First-principles data

formula; symmetry; theory; remark; result
MnAu5Sb; P4/mmm, No. 123; DFT (r2SCAN); -; unit cell volume (Z = 1) 136.6 Å³
Y6P3As2Bi; C2/m; DFT (r2SCAN); -; "conventional cell volume 596.0 Å³; number of formula units Z 2"
tin ditelluride; P-3m1, No. 164; SCAN+rVV10; doubtful: it relaxed to a cell whose proportions differ from the given one's by over 8%; "conventional cell volume 91.12 Å³; number of atoms in the cell 3; volume per atom 30.37 Å³"
ordered Sr0.5Ba0.5Ag2O2; C2, No. 5; MACE-MPA-0 (machine-learned potential); -; cell volume V (20 atoms) 385.3 Å³